Calculated properties

According to r2SCAN with HSE06 band edges, V on Zn's site in AgZnVO4 in I-4 (remark: further charges may be stable) has a transition level below conduction band (+3/+2) of 3.06 eV, a transition level above valence band (+2/+1) of 1.49 eV, a transition level below conduction band (+2/+1) of 2.28 eV and a transition level above valence band (+1/0) of 2.86 eV.

According to r2SCAN meta-GGA, Fe₄NiGe₂ (iron nickel germanide) in R3̄m has a magnetic moment of 1.47 μB per atom.

At the r2SCAN meta-GGA level, intermetallic CaPd₂Ga₃ in P6/mmm shows a resistivity times mean free path along worst axis of 22.0 ×10⁻¹⁶ Ω m².

According to DFT-LDA, Ba₂Br₂CNP in Cm has a volume of 28.3 Å³ per atom.